Computed values

crystal	space group	case	method	remark	result
GaAl₂As₂Sb	No. 119	+1.5% uniaxial deformation along [100]	TASK	-	calculated band gap 1.72 eV
Na₂HgOBr₂	No. 63	-	r²SCAN+rVV10 shifted to the HSE06 gap	-	refractive index at 589 nm (along a) 1.74; refractive index at 589 nm (along b) 1.82; refractive index at 589 nm (along c) 1.86
1L-PtSe₂/zinc(10-10) interface	-	-	r²SCAN+rVV10 with HSE06 band edges	this method failed a lab check: a barrier's change between two contacts, against spectra	electron barrier 0.755 eV; hole barrier 0.986 eV
KGdP2O7·2H2O	P21/c	-	r²SCAN	-	effective density of valence states at 300 K 9.3e+20 per cm³; distance to the next valence band of its spin 0.00 eV; distance to the valence top of the other spin 0.04 eV
monoclinic InSe	C2/m	O on Se's site, in the growth that favours it most	r²SCAN+rVV10 with HSE06 band edges	-	formation energy with Fermi level at valence band top (charge +2) 1.78 eV; formation energy with Fermi level at valence band top (charge 0) 0.81 eV; formation energy with Fermi level at valence band top (charge -2) 4.09 eV
Ge₃TeSe₂ (10-10) surface	No. 156	outermost layer half a layer of GeTe, subsurface GeSe	r²SCAN+rVV10	-	mean surface energy 0.51 J/m²; mean tensile surface stress averaged over directions 0.4 N/m
ZnBeTe₂	No. 115	neutral Zn monovacancy, zinc-rich environment	r²SCAN	-	defect formation energy 2.54 eV
Li₆TeO₆	No. 148	-	r²SCAN	-	electron Frohlich coupling 2.69; electron polaron binding 208 meV; electron polaron mass 1.0 m_e; hole Frohlich coupling 9.57; mean longitudinal polar phonon 74 meV